Computed values

Compound  Symmetry  System  Functional  Gd isomer shift relative to the SmPd3 source [mm/s]  Gd quadrupole coupling constant [mm/s]  Principal EFG component Vzz at the Gd site [×10²¹ V/m²]  EFG asymmetry parameter η at the Gd site
GdMgPt  #189  155Gd Mössbauer spectrum  DFT-r2SCAN  0.19  1.89  4.28  0.38
AgGdPbSe3  #11  155Gd Mössbauer spectrum  r²SCAN+rVV10  0.52  -1.31  -2.97  0.85
GdIG (Fe5Gd3O12)  -  155Gd Mössbauer spectrum  DFT-r2SCAN  0.57  3.41  7.75  0.86